First-principles data

Within r2SCAN, Li3Fe2O5 in C2/m is found to have a net magnetisation of 0.00 μB per formula unit.
Within HSE06, tetragonal AuFe₂Pd₃ in No. 123 is found to have a net magnetisation of 7.61 μB per formula unit.
Within PBE+U, orthorhombic Fe₂IrO₆Sb in No. 36 (remark: another spin order may be lower) is found to have a net magnetisation of 7.5 μB per formula unit.
Within r2SCAN, PdSnSe in Pca21 is found to have a net magnetisation of 0.00 μB per formula unit.
Within r2SCAN, RbBOF2 in Pnma is found to have a net magnetisation of 0.00 μB per formula unit.
V2CAs in P63/mmc was studied in revPBE+D3, where its net magnetisation equals 0.00 μB per formula unit.
monoclinic LuO₆Sr₂Ta in No. 14 was studied in r2SCAN, where its net magnetisation equals 0.00 μB per formula unit.
Ti2GeSi3 in Pmma was studied in r2SCAN, where its net magnetisation equals 0.00 μB per formula unit.
Within r2SCAN, YMg3Zr4 in P4mm (remark: the magnetic order is undecided) is found to have a net magnetisation of 1.75 μB per formula unit.
monoclinic Nb₇S₂Se in No. 12 was studied in r2SCAN, where its net magnetisation equals 0.00 μB per formula unit.
orthorhombic CoFe₂ in No. 69 was studied in RPBE (remark: another spin order may be lower), where its net magnetisation equals 6.78 μB per formula unit.
Within PBE+U, trigonal B₂Co₂O₇Tl₂ in No. 163 is found to have a net magnetisation of 0.00 μB per formula unit.